First-principles data

Compound	Space group	System	Theory	Result
cubic germanium telluride (111) covered by monoclinic Bi2Se3O10 (100)	-	-	r2SCAN+rVV10	work of separation (WoS) 0.249 J m⁻²; shortest nearest-neighbour distance across the interface 2.71 Å; dipole potential step across the interface 0.263 eV
calcium iron oxide (Ca4Fe9O17)	P1	-	HSE06	calculated min. direct gap 0.94 eV
intermetallic Pd2Pt	P-3m1	(10-10) surface plane	r2SCAN	surface energy γ 1.81 J m⁻²
cesium tin gallium chloride (CsSnGaCl6)	P312	-	MACE-MPA-0+D3(BJ) (machine-learned potential)	volume per atom 34.7 A^3/atom
indium gallium aluminum phosphide (In3GaAl2P6)	P-4m2	-	r2SCAN	ΔEf -0.51 eV/atom
Cu8Al	I4/mmm	-	r2SCAN	CIE L* 87; CIELAB a* (+ red, − green) 6; color parameter b* 13; CIELAB chroma C* 14
Gd3Ni13B2	P6/mmm	-	r2SCAN	plasma frequency 2.91 eV; rms band velocity at the Fermi level 2.76 ×10⁵ m/s; ρλ 17.9 ×10⁻¹⁶ Ω m²; smallest intraband plasma frequency 2.71 eV; maximum plasma frequency 3.25 eV; ρλ product along the best axis 14.5 ×10⁻¹⁶ Ω m²
MnHfAs2O8	I-4m2	-	r2SCAN+U	volume per atom 11.7 A^3/atom